1. Ba2SrPt4Sn3 (space group P-4m2): r²SCAN intraband plasma frequency 3.15 eV, Fermi velocity v_F (rms) 4.45 ×10⁵ m/s, product of resistivity and mean free path 23.3 ×10⁻¹⁶ Ω m², lowest Drude plasma frequency 2.47 eV, maximum Drude plasma frequency 3.45 eV, product of resistivity and electron mean free path along the most favourable axis 20.0 ×10⁻¹⁶ Ω m²
2. IrPdZnSn (space group I-4m2): r²SCAN intraband plasma frequency 6.25 eV, Fermi velocity v_F (rms) 8.76 ×10⁵ m/s, product of resistivity and mean free path 12.0 ×10⁻¹⁶ Ω m², lowest Drude plasma frequency 5.08 eV, maximum Drude plasma frequency 8.11 eV, product of resistivity and electron mean free path along the most favourable axis 7.31 ×10⁻¹⁶ Ω m²
3. Sc2SiSb (space group Cmcm, no. 63): r²SCAN intraband plasma frequency 2.52 eV, Fermi velocity v_F (rms) 4.17 ×10⁵ m/s, product of resistivity and mean free path 33.0 ×10⁻¹⁶ Ω m², lowest Drude plasma frequency 1.65 eV, maximum Drude plasma frequency 3.44 eV, product of resistivity and electron mean free path along the most favourable axis 17.2 ×10⁻¹⁶ Ω m²
4. FeEu2SbO6 (space group C2/m, no. 12): r2SCAN+U intraband plasma frequency 0.49 eV, Fermi velocity v_F (rms) 0.30 ×10⁵ m/s, product of resistivity and mean free path 65.3 ×10⁻¹⁶ Ω m², lowest Drude plasma frequency 0.38 eV, maximum Drude plasma frequency 0.58 eV, product of resistivity and electron mean free path along the most favourable axis 50.0 ×10⁻¹⁶ Ω m²
5. Zn2Pd8Mg (space group C2/m, no. 12): r²SCAN intraband plasma frequency 3.73 eV, Fermi velocity v_F (rms) 4.12 ×10⁵ m/s, product of resistivity and mean free path 17.4 ×10⁻¹⁶ Ω m², lowest Drude plasma frequency 3.25 eV, maximum Drude plasma frequency 4.40 eV, product of resistivity and electron mean free path along the most favourable axis 13.9 ×10⁻¹⁶ Ω m²
6. Ir4ZrSi2 (space group Pnma, no. 62): r²SCAN intraband plasma frequency 2.21 eV, Fermi velocity v_F (rms) 2.35 ×10⁵ m/s, product of resistivity and mean free path 27.5 ×10⁻¹⁶ Ω m², lowest Drude plasma frequency 1.58 eV, maximum Drude plasma frequency 2.46 eV, product of resistivity and electron mean free path along the most favourable axis 20.7 ×10⁻¹⁶ Ω m²
7. ZrMn10Si2 (space group P21): r²SCAN intraband plasma frequency 1.10 eV, Fermi velocity v_F (rms) 1.01 ×10⁵ m/s, product of resistivity and mean free path 44.2 ×10⁻¹⁶ Ω m², lowest Drude plasma frequency 0.97 eV, maximum Drude plasma frequency 1.21 eV, product of resistivity and electron mean free path along the most favourable axis 36.7 ×10⁻¹⁶ Ω m²
8. AlAu3Pd12 (space group P4/mmm, no. 123): r²SCAN intraband plasma frequency 5.12 eV, Fermi velocity v_F (rms) 3.82 ×10⁵ m/s, product of resistivity and mean free path 8.97 ×10⁻¹⁶ Ω m², lowest Drude plasma frequency 4.88 eV, maximum Drude plasma frequency 5.23 eV, product of resistivity and electron mean free path along the most favourable axis 8.76 ×10⁻¹⁶ Ω m²
9. RuNb3 (space group Cmcm, no. 63): r²SCAN intraband plasma frequency 5.36 eV, Fermi velocity v_F (rms) 5.52 ×10⁵ m/s, product of resistivity and mean free path 10.4 ×10⁻¹⁶ Ω m², lowest Drude plasma frequency 5.17 eV, maximum Drude plasma frequency 5.58 eV, product of resistivity and electron mean free path along the most favourable axis 10.0 ×10⁻¹⁶ Ω m²
10. AlPd12Fe3 (space group P4/mmm, no. 123): r²SCAN intraband plasma frequency 4.06 eV, Fermi velocity v_F (rms) 4.34 ×10⁵ m/s, product of resistivity and mean free path 17.0 ×10⁻¹⁶ Ω m², lowest Drude plasma frequency 3.88 eV, maximum Drude plasma frequency 4.15 eV, product of resistivity and electron mean free path along the most favourable axis 15.9 ×10⁻¹⁶ Ω m²
11. Pr5Si3 (space group I4/mcm, no. 140): r²SCAN intraband plasma frequency 2.00 eV, Fermi velocity v_F (rms) 2.67 ×10⁵ m/s, product of resistivity and mean free path 35.1 ×10⁻¹⁶ Ω m², lowest Drude plasma frequency 1.71 eV, maximum Drude plasma frequency 2.13 eV, product of resistivity and electron mean free path along the most favourable axis 30.8 ×10⁻¹⁶ Ω m²
12. Zr2CuSe4 (space group Fd-3m, no. 227): r²SCAN intraband plasma frequency 2.97 eV, Fermi velocity v_F (rms) 4.16 ×10⁵ m/s, product of resistivity and mean free path 23.9 ×10⁻¹⁶ Ω m²
13. Sn2Mg2Ca2Ba (space group R-3m, no. 166): r²SCAN intraband plasma frequency 1.98 eV, Fermi velocity v_F (rms) 4.95 ×10⁵ m/s, product of resistivity and mean free path 64.5 ×10⁻¹⁶ Ω m², lowest Drude plasma frequency 1.65 eV, maximum Drude plasma frequency 2.13 eV, product of resistivity and electron mean free path along the most favourable axis 59.1 ×10⁻¹⁶ Ω m²
14. PdNi3Ti2HfAs4 (space group Pm, no. 6): r²SCAN intraband plasma frequency 0.98 eV, Fermi velocity v_F (rms) 2.07 ×10⁵ m/s, product of resistivity and mean free path 110 ×10⁻¹⁶ Ω m², lowest Drude plasma frequency 0.76 eV, maximum Drude plasma frequency 1.18 eV, product of resistivity and electron mean free path along the most favourable axis 74.4 ×10⁻¹⁶ Ω m²
15. AgBaSe2 (space group P4/nmm, no. 129): r2SCAN+rVV10 intraband plasma frequency 4.29 eV, Fermi velocity v_F (rms) 12.3 ×10⁵ m/s, product of resistivity and mean free path 32.8 ×10⁻¹⁶ Ω m², lowest Drude plasma frequency 0.13 eV, maximum Drude plasma frequency 5.26 eV, product of resistivity and electron mean free path along the most favourable axis 21.9 ×10⁻¹⁶ Ω m²
16. CuRhNiGe (space group F-43m, no. 216): r²SCAN intraband plasma frequency 5.67 eV, Fermi velocity v_F (rms) 4.58 ×10⁵ m/s, product of resistivity and mean free path 9.00 ×10⁻¹⁶ Ω m²